We ran r²SCAN on the plutonium titanium oxide PuTiO5 (C2/m) and found that its m_e* along b is 8.6 m_e and its m_e* at 11° from the ab-plane normal is 27 m_e.

We ran r²SCAN on Ce2P3N7 (C2/c) and found that its m_e* along b is 12 m_e, its electron effective mass along a is 18 m_e and its electron effective mass perpendicular to the ab plane is 45 m_e.

When C6H5O2N (P-1) is calculated with r²SCAN+rVV10, the effective mass of electrons at an angle of 6° to the crystallographic c axis is 1.7 m_e and the electron effective mass at 23° from the normal to the ac plane is 6.1 m_e.

When Sr10Mg4FeMo5O30 (P-1) is calculated with r²SCAN+U, the electron mass 5° off the [110] direction is 1.2 m_e, the electron mass 10° off the [1−10] direction is 2.5 m_e and the m_e* at 8° from the ab-plane normal is 4.8 m_e.